delta-titanium nitride by PBEsol => unit cell volume (8 atoms) 74.30 Å³, volume per atom 9.287 Å³
Co₂Fe₂Ni (space group R3m) by PBEsol => unit cell volume (hexagonal axes) 160.6 Å³, number of formula units Z 3, volume per atom 10.71 Å³
AlCo₂Zr₂ (space group P4/mbm) by r2SCAN => unit cell volume 164.3 Å³, number of atoms in the cell 10
AlAs₄Ga₃In₂N₂ (space group P1) by PBEsol => unit cell volume 236.5 Å³, number of formula units Z 1, volume per atom 19.70 Å³
CoPdRuSi₆ (space group Imm2) by PBE => unit cell volume (18 atoms) 260.8 Å³
BiNaTe₂ (space group I4₁/amd) by PBEsol => unit cell volume 502.9 Å³, number of formula units Z 4
CeK₃Se₆U₂ (space group C2/m) by r2SCAN+rVV10 => unit cell volume 735.6 Å³, number of atoms in the cell 24, volume per atom 30.65 Å³
WOsB4 (space group P-6m2) by PBE => unit cell volume 55.98 Å³, number of formula units Z 1, volume per atom 9.330 Å³
Ta2Pb (space group Cmcm) by SG4 => unit cell volume 231.6 Å³, number of formula units Z 4
C₄MoTaZr₂ (space group C2/m) by PET-OMat-S (machine-learned potential) => unit cell volume (16 atoms) 188.8 Å³
GaHgMg₂ (space group Fm3̄m) by PBEsol => unit cell volume 312.6 Å³, number of formula units Z 4
AlGaP₃Tl (space group Imm2) by PBE => unit cell volume 277.3 Å³, number of formula units Z 2, volume per atom 23.10 Å³
CoSn₂Y (space group Cmcm) by r2SCAN => unit cell volume 328.1 Å³, number of formula units Z 4
h-BN (space group P63/mmc) by LDA => unit cell volume (4 atoms) 34.65 Å³, volume per atom 8.664 Å³
YbMn2Sb2 (space group P-3m1) by r2SCAN+rVV10 => unit cell volume (5 atoms) 127.9 Å³, volume per atom 25.58 Å³
Al₄AsPSb₂ (space group R3m) by PET-MAD-S 1.6 (machine-learned potential) => unit cell volume (hexagonal axes) 610.9 Å³, number of formula units Z 3, volume per atom 25.46 Å³
Cl₄O₂PuTl₂ (space group C2/m) by r2SCAN+U => unit cell volume (Z = 2) 468.9 Å³
MoN₄Ti₃ (space group P6̄m2) by LAK => unit cell volume 80.43 Å³, number of atoms in the cell 8
LiSb3O8 (space group P2) by LDA => unit cell volume 130.3 Å³, number of formula units Z 1
Mg₄SSe₂Te (space group I4̄2m) by r2SCAN+rVV10 => unit cell volume (16 atoms) 427.5 Å³, volume per atom 26.72 Å³
Ag3PdCu2Sn2 (space group Amm2) by HSE06 => unit cell volume (16 atoms) 272.4 Å³
Li4Ni3Sn3Sb2O16 (space group Cm) by r2SCAN+U => unit cell volume (Z = 2) 614.9 Å³
Pd2CuSn4 (space group R-3m) by HSE06 => unit cell volume (hexagonal axes, Z = 3) 436.6 Å³
La₇Tl (space group Fm3̄m) by PBEsol => unit cell volume 1022 Å³, number of formula units Z 4